Computed values

compound, symmetry, system, theory, result
Sn₂ZrS₃Se₃, P3m1, under an applied pressure of 2 GPa, HSE06+D3(BJ), calculated band gap 1.01 eV
AgAuS₄ (silver gold sulfide), P2/c, -, r²SCAN, highest polar longitudinal frequency 480 cm-1
Cd₅ZnS₂Se₄, P31m, "(10-10) surface plane, 12.6-Å-thick slab", r²SCAN, surface energy 0.38 J/m²
La₂Te₄O₁₁, C2/c, hole carriers, r2SCAN + SOC, Seebeck coefficient at 900 K (doping 1e+18 per cm³) 732 μV/K; Seebeck coefficient at 900 K (doping 1e+19 per cm³) 534 μV/K; Seebeck coefficient at 900 K (doping 1e+20 per cm³) 338 μV/K; Seebeck coefficient at 900 K (doping 1e+21 per cm³) 156 μV/K
intermetallic SrPtCu₂, R3m, -, r²SCAN, nearest neighbours (Pt–Cu) 2.50 Å; nearest neighbours (Cu–Cu) 2.51 Å; nearest neighbours (Sr–Cu) 2.89 Å
Nb₇As₄ (niobium arsenide), C2/m, -, PBEsol, highest phonon energy 40 meV
intermetallic La₃Ga₂, I4/mmm, -, PBEsol, volume 26.8 Å³ per atom
ZrSnO₄ (zirconium tin oxide), I-4m2, electrons as charge carriers, r2SCAN + SOC, Seebeck coefficient at 900 K (doping 1e+18 per cm³) -549 μV/K; Seebeck coefficient at 900 K (doping 1e+19 per cm³) -352 μV/K; Seebeck coefficient at 900 K (doping 1e+20 per cm³) -168 μV/K
Cd₃TeS₂, Cc, -, r2SCAN+rVV10, density 5.25 g/cm³; energy above competing phases 21 meV/atom; cohesive energy 2.78 eV/atom
Li₂Mg₂NiRhIn₂, P-4m2, -, r²SCAN, states at the Fermi level 0.40 per eV per atom
intermetallic Sc₂Ir₃Al, Cmmm, -, r²SCAN, unscreened plasma energy of free electrons 2.16 eV; least unscreened plasma energy over polarisations 1.64 eV; lowest plasmon 15.88 eV; plasmonic quality −ε1/ε2 at 633 nm 0.14; sunlight absorbed by an opaque piece 43 %; daylight through a 10 nm film 29 %
cubic K₂SiF₆(111) on top of hexagonal MoS₂(0001), -, -, r2SCAN+rVV10 with HSE06 band edges, valence offset (film less substrate) -3.97 eV; conduction offset (film less substrate) 4.78 eV
Ti₂AgN (titanium silver nitride), R-3m, -, r²SCAN, wavelength (dip in reflectance) 650 nm; reflectance (dip in reflectance) 45 %
intermetallic Ti₅Ru₆, Immm, "(100) in-plane biaxial strain of +2%, no out-of-plane cell relaxation", r²SCAN, mean distance to the nearest neighbour 2.629 Å; shortest distance from Ru to its first shell of neighbours 2.606 Å; longest distance from Ru to its first shell of neighbours 3.099 Å
HgZn₂Te₃ (mercury zinc telluride), Cc, electrons as charge carriers, r2SCAN + SOC, Seebeck coefficient at 900 K (doping 1e+18 per cm³) -319 μV/K; Seebeck coefficient at 900 K (doping 1e+19 per cm³) -159 μV/K; Seebeck coefficient at 900 K (doping 1e+20 per cm³) -115 μV/K
intermetallic Mn₂Ni₃Pd₃, Pmmm, -, r²SCAN, elastic constant (C11) 227 GPa; elastic constant (C12) 133 GPa; elastic constant (C13) 142 GPa; elastic constant (C22) 238 GPa; elastic constant (C23) 145 GPa; elastic constant (C33) 232 GPa
Sn₃Se₃S, P2₁/m, -, HSE06, calculated least direct gap 0.30 eV; calculated band gap with spin-orbit coupling 0.11 eV; calculated least direct gap with spin-orbit coupling 0.29 eV
CoCr₃Cl₁₂ (cobalt chromium chloride), P2, -, r2SCAN+U+rVV10, formation energy -1.25 eV per atom
Pmmn CrSBr(001) on F-43m GaAs(110), -, -, r2SCAN+rVV10, work of separation 0.162 J/m²; shortest distance across 3.67 Å; interface dipole 0.200 eV
La2Pd2O7, Fd-3m, at 300 K, r²SCAN, cubic forces at classical thermal displacements percent of harmonic 14; four phonon percent of heat carrying phonons scattering 13; tunnelling percent of conductivity 6
RhB (rhodium boride), I4₁md, -, r²SCAN, volume 10.2 Å³ per atom
trigonal Ta₂C(0001) on a trigonal SnS₂(0001) substrate, -, -, r2SCAN+rVV10, shortest distance across 2.44 Å; interface dipole -0.934 eV
Ba₂Nb₂O₇ (barium niobium oxide), C2/m, electrons as charge carriers, r2SCAN + SOC, highest power factor over relaxation time (300 K) 9.5 ×10¹⁰ W/(m K² s); highest power factor over relaxation time (600 K) 17 ×10¹⁰ W/(m K² s); highest power factor over relaxation time (900 K) 23 ×10¹⁰ W/(m K² s)
Zr₅C₄O, Immm, -, LDA, density of states within about 0.2 eV of the Fermi level 0.213 states/eV per atom
GaScIn2N4, I4/mmm, at 8 GPa, r²SCAN, volume 11.2 Å³ per atom
Ti2Os, P-3m1, (01-12) surface, r²SCAN, work function 3.99 eV
TmIr3B2, P6/mmm, "(11-21) surface, ending in Ir over TmIr2B2", r²SCAN, work function 4.78 eV
SrGeOSe₂, P2₁2₁2₁, -, r²SCAN, "electrons per atom (filled shells, Se 4p) 4.9; band centre from the valence band top (filled shells, Se 4p) -1.30 eV"
TmBi₂O₄Br, P4/mmm, +0.75% isotropic strain within the (001) plane, MACE-MPA-0 (machine-learned potential), "energy relative to the unstrained cell 1.348 meV/atom; mean in-plane stress, positive in tension 1.630 GPa"
MnFeCo₃PtNi₂, P2/m, +2.4% isotropic strain within the (001) plane, HSE06, calculated band gap 0.00 eV
intermetallic SrMg₂Au₄Al, R-3m, -, r²SCAN, plasma frequency 5.05 eV; rms Fermi velocity 6.99 ×10⁵ m/s; resistivity times mean free path 15.3 ×10⁻¹⁶ Ω m²; lowest plasma frequency 3.72 eV; highest plasma frequency 5.61 eV; resistivity times mean free path along best axis 13.2 ×10⁻¹⁶ Ω m²
intermetallic SrCa, P4/mmm, -, r²SCAN, bulk modulus 14 GPa